Computed values

Task: estimate the r2SCAN with HSE06 band edges result for a F dopant on an O site (F_O) in BaTi4O9 [#59] (site 4e at 0.25 0.6 0.94) (remark: further charges may be stable).
Answer: ZPL (h⁺ capture at q = 0) 3.78 eV, structural relaxation energy after a defect of charge 0 captures a hole 0.84 eV, average vibrational quantum for hole capture by a center of charge 0 84 meV, lower limit of the Huang-Rhys parameter for hole capture at q = 0 10.0, classical barrier ΔE_b for non-radiative hole capture in the 0 charge state 2.57 eV and vertical emission energy for radiative hole capture by the 0 state 2.94 eV

Task: estimate the r2SCAN with HSE06 band edges result for antisite Te on the Zn sublattice (Te_Zn) in Zn5TeSe4 [#119] (site 4e at 0 0 0.19) (remark: further charges may be stable).
Answer: ZPL position for electron capture by a center of charge +1 1.38 eV, relaxation energy E_rel (electron capture, initial charge +1) 0.45 eV, ⟨ħω⟩ (e⁻ capture, initial q = +1) 18 meV, classical NMP barrier (e⁻ capture, initial charge state +1) 0.49 eV, emission maximum assuming radiative electron capture by a center of charge +1 0.94 eV and FWHM at room temperature of the luminescence from electron capture by a centre of charge +1 0.37 eV

Task: estimate the r2SCAN with HSE06 band edges result for a Tm self-interstitial (Tm_i) in Tm6UO12 [#148] (remark: further charges may be stable).
Answer: ZPL (h⁺ capture at q = +2) 2.10 eV, structural relaxation energy after a defect of charge +2 captures a hole 0.69 eV, average vibrational quantum for hole capture by a center of charge +2 76 meV, lower limit of the Huang-Rhys parameter for hole capture at q = +2 9.0, classical barrier ΔE_b for non-radiative hole capture in the +2 charge state 0.72 eV and vertical emission energy for radiative hole capture by the +2 state 1.41 eV

Q: What does r2SCAN+rVV10 with HSE06 band edges give for a Cl-site vacancy (V_Cl) in SiS2-type BeCl2?
A: The ZPL (h⁺ capture at q = 0) is 4.06 eV, the structural relaxation energy after a defect of charge 0 captures a hole is 1.88 eV, the average vibrational quantum for hole capture by a center of charge 0 is 61 meV, the lower limit of the Huang-Rhys parameter for hole capture at q = 0 is 31.0, the classical barrier ΔE_b for non-radiative hole capture in the 0 charge state is 0.63 eV and the vertical emission energy for radiative hole capture by the 0 state is 2.17 eV.

Task: estimate the r2SCAN+rVV10 with HSE06 band edges result for a Mo-site vacancy (V_Mo) in WMoSe4 [#187].
Answer: ZPL (h⁺ capture at q = -2) 0.96 eV, structural relaxation energy after a defect of charge -2 captures a hole 0.07 eV, vertical emission energy for radiative hole capture by the -2 state 0.89 eV and FWHM at room temperature of the luminescence from hole capture by a centre of charge -2 0.14 eV

Q: What does r2SCAN with HSE06 band edges give for Hf on Al's site in Al7BN8 [Cm] (site 4b at 0.34 0.24 0.17)?
A: The ZPL (h⁺ capture at q = 0) is 3.86 eV.

Q: What does r2SCAN with HSE06 band edges give for a N dopant on an O site (N_O) in Sm(SeO3)Cl [#62] (site 8d at 0.14 0.58 0.07)?
A: The ZPL position for electron capture by a center of charge 0 is 3.74 eV, the relaxation energy E_rel (electron capture, initial charge 0) is 1.13 eV, the ⟨ħω⟩ (e⁻ capture, initial q = 0) is 49 meV, the HR factor S, lower limit (e⁻ capture, charge state 0) is 23.2 and the emission maximum assuming radiative electron capture by a center of charge 0 is 2.62 eV.

Task: estimate the r2SCAN with HSE06 band edges result for a N dopant on an O site (N_O) in TiSn7O16 [#71] (site 8l at 0 0.19 0.12) (remark: further charges may be stable).
Answer: ZPL (h⁺ capture at q = -1) 2.14 eV, structural relaxation energy after a defect of charge -1 captures a hole 1.07 eV, average vibrational quantum for hole capture by a center of charge -1 60 meV, lower limit of the Huang-Rhys parameter for hole capture at q = -1 17.8, classical barrier ΔE_b for non-radiative hole capture in the -1 charge state 0.26 eV and vertical emission energy for radiative hole capture by the -1 state 1.07 eV